Simulation summary

cubic zinc selenide (110) covered by tetragonal NaMgAs(001) was studied in r2SCAN+rVV10, where its work of separation equals 0.236 J/m², its shortest distance across equals 2.91 Å and its interface dipole equals -0.650 eV.
Within a dielectric-dependent hybrid+SOC, the bismuth scandate/strontium stannate heterojunction, pseudomorphic on BiScO3(001) is found to have a hole barrier from the first layer into the second of 1.401 eV, a theoretical first layer's gap of 3.488 eV and a theoretical second layer's gap of 4.361 eV.
Within hybrid DFT (HSE06), Cl substituting for Te in Pb2SnSe2Te in P-3m1 (1 in 4) is found to have a theoretical gap between filled and empty levels of 0.000 eV.
Cs2PbO2 in P-1 was studied in optB88-vdW, where its theoretical band gap equals 1.85 eV.
GaAl2Te3 in C2/m, monoclinic was studied in r2SCAN+SOC, where its valence spin splitting equals 0.00 meV, its valence spin splitting coefficient α equals 0.00 eV Å, its conduction spin splitting equals 0.00 meV and its conduction spin splitting coefficient α equals 0.00 eV Å.
Within DFT (r2SCAN), ScPd2ZnGa2 in P-3m1, trigonal is found to have a shear modulus of 16.9 GPa, a Young's modulus of 48.3 GPa, a Poisson ratio of 0.43, a density of 7.99 g/cm³, a hydrostatic bulk modulus of 103 GPa and a universal anisotropy index of 34.
beta-K2CO3 was studied in DFT (r2SCAN), where its electron mass (at 17° from the normal to the ab plane) equals 0.52 m_e, its electron mass (at 17° from a) equals 0.64 m_e and its electron mass (along b) equals 0.65 m_e.
Within r2SCANh, a Co atom occupying a Cu lattice site in Sr2Cu2HfSe5 in C2/m, monoclinic (Co doping level: 25%) is found to have a theoretical widest gap near the Fermi level of 0.643 eV, a theoretical gap between filled and empty levels of 0.643 eV, a net spin moment of the cell of 2 μB and a largest spin moment on one atom of 1.969 μB.